First-principles data

[r2SCAN+rVV10] CrO3 in C2/c: mh* normal to the bc plane = 2.2 mₑ, hole effective mass along b = 9.6 mₑ, hole eff. mass (c direction) = 19 mₑ